Simulation summary

DFT-r2SCAN predicts that Sc8HfB12N2F (R3m) (remark: the magnetic order is undecided) has a magnetic moment per formula unit of 0.90 μB.

DFT-r2SCAN gives hexagonal In3Mo4N8 (P6_3/mmc, #194) a magnetic moment per formula unit of 0.00 μB.

PBE+U gives monoclinic Cr3Sn2O9 (Cc, #9) (remark: another spin order may be lower) a magnetic moment per formula unit of 4.00 μB.

r2SCAN+U predicts that monoclinic GeO2 (C2/m, #12) has a magnetic moment per formula unit of 0.00 μB.

HSE06+D3 gives YSI (R3m) a magnetic moment per formula unit of 0.00 μB.

PBE+U gives Mn3SbF12 (Im-3m) (remark: another spin order may be lower) a magnetic moment per formula unit of 14.00 μB.

DFT-r2SCAN gives hexagonal CoIr4 (P6_3/mmc, #194) a magnetic moment per formula unit of 2.16 μB.

DFT-PBEsol predicts that tetragonal Ba2FeTeO6 (I4/mmm, #139) (remark: other calculations of this phase find no net moment) has a magnetic moment per formula unit of 4.16 μB.

r2SCAN+rVV10 gives monoclinic Al4Hf3S12 (C2/m, #12) a magnetic moment per formula unit of 0.00 μB.

DFT-HSE06 gives scheelite-type SrWO4 a magnetic moment per formula unit of 0.00 μB.

DFT-PBEsol predicts that tetragonal CeCrAsS (P4/nmm, #129) has a magnetic moment per formula unit of 0.00 μB.

DFT-r2SCAN predicts that orthorhombic KEuVO4 (Cmcm, #63) has a magnetic moment per formula unit of 7.0 μB.

DFT (LDA) gives trigonal MnSe2 (P-3m1, #164) a magnetic moment per formula unit of 2.31 μB.

DFT-r2SCAN gives orthorhombic FeNiPt (Imm2, #44) a magnetic moment per formula unit of 4.16 μB.

DFT-r2SCAN predicts that CsBa2LaNi8P8 (P4/nmm) has a magnetic moment per formula unit of 0.00 μB.

DFT-HSE06 predicts that PuPt (Cmcm) (remark: other calculations of this phase find no net moment) has a magnetic moment per formula unit of 5.35 μB.